| crystal | space group | system | method | average lattice thermal conductivity at 300 K (BTE, r2SCAN) with the atomic mass of one element changed [W/m-K] | largest principal value of the r2SCAN BTE lattice thermal conductivity tensor at 300 K with the mass of one element artificially altered [W/m-K] | r2SCAN BTE phonon thermal conductivity κ_ph in the direction of poorest heat conduction at 300 K, with one element assigned a different mass [W/m-K] | lattice thermal conductivity anisotropy κ_max/κ_min at 300 K with one element's mass changed (BTE, r2SCAN) | mean phonon thermal conductivity of the isotopically pure crystal at 300 K from the Boltzmann transport equation in r2SCAN, with the mass of one element altered [W/m-K] | mean fractional linewidth ⟨Γ/ω⟩ at T = 300 K from the phonon BTE (r2SCAN, one element assigned a different mass) [%] |
|---|---|---|---|---|---|---|---|---|---|
| MgCd2Te3 | #9 | temperature: 300, mass of: Mg, mass: 112.4 | Boltzmann equation in r2SCAN+rVV10, with Mg's mass set to 112.4 | 4.39 | 4.66 | 4.24 | 1.10 | 4.44 | 2.20 |